Crystal, Symmetry, Theory, Permittivity at 633 nm (ε1), Permittivity at 633 nm (ε2)
Rh5Sc2GeSi2, "P4/mbm, no. 127", r²SCAN, 6.3, 16
Al2IrHf6, "P-62m, no. 189", r²SCAN, 4.4, 17
Pa6P2Te3S, "C2/m, no. 12", r2SCAN+rVV10, 2.5, 9.5
GaHf2, "P63/mmc, no. 194", r²SCAN, 3.9, 19
GaIr2, "P2/m, no. 10", r²SCAN, -3.3, 27
ZnNb6Ta, "Amm2, no. 38", r²SCAN, -11, 29
Ag6Sc2Y, "C2/m, no. 12", r²SCAN, -0.78, 16
VTiZr2, "Fm-3m, no. 225", r²SCAN, 1.8, 16